First-principles data

We ran DFT (r2SCAN) on trigonal AgPtAuO₂ [#164] and found that its conventional cell volume (Z = 16) is 1160 Å³.
When LiAgF2 [Cm] is calculated with DFT (PBEsol), the conventional cell volume (24 atoms) is 275.5 Å³.
We ran DFT (PBEsol) on tetragonal TiPd₂Sb [#123] and found that its conventional cell volume (4 atoms) is 65.07 Å³.
When orthorhombic Y₇Pt₂Se₂ [#44] is calculated with DFT (r2SCAN), the conventional cell volume is 563.4 Å³ and the number of formula units Z is 2.
When chalcopyrite BeSiAs2 [I-42d] is calculated with DFT (r2SCAN), the conventional cell volume (16 atoms) is 303.4 Å³.
When L21-Ni₂TiAl is calculated with vdW-DF3-opt2, the conventional cell volume is 201.0 Å³ and the number of formula units Z is 4.
We ran DFT (PBEsol) on orthorhombic Ti₂Ga [#63] and found that its conventional cell volume (12 atoms) is 188.5 Å³ and its volume per atom is 15.71 Å³.
When monoclinic Cs₂ZnSnTe₄ [#9] is calculated with r²SCAN+rVV10, the conventional cell volume (64 atoms) is 2612 Å³ and the volume per atom is 40.81 Å³.
We ran r²SCAN+rVV10 on tetragonal Ba₄SbAsO [#107] and found that its conventional cell volume (Z = 2) is 482.9 Å³.
We ran DFT (r2SCAN) on BaHf2O5 [Cmmm] and found that its conventional cell volume is 225.4 Å³ and its number of formula units Z is 2.
We ran DFT (r2SCAN) on rock-salt TiN [Fm-3m] and found that its conventional cell volume is 76.18 Å³ and its number of atoms in the cell is 8.
We ran DFT (r2SCAN) on monoclinic SnMoO₄ [#9] and found that its conventional cell volume (24 atoms) is 334.1 Å³.
We ran DFT (PBEsol) on trigonal InGaAlAs₃ [#156] and found that its conventional cell volume (6 atoms) is 147.3 Å³.
We ran r²SCAN+rVV10 on orthorhombic CsRbInSb₂ [#62] and found that its conventional cell volume is 1682 Å³, its number of formula units Z is 8 and its volume per atom is 42.06 Å³.
We ran DFT (LDA) on trigonal IrRhPt₂ [#156] and found that its conventional cell volume (Z = 1) is 57.09 Å³.
When rhombohedral AgCu [#166] is calculated with optPBE-vdW, the conventional cell volume (hexagonal axes) is 91.82 Å³, the number of formula units Z is 3 and the volume per atom is 15.30 Å³.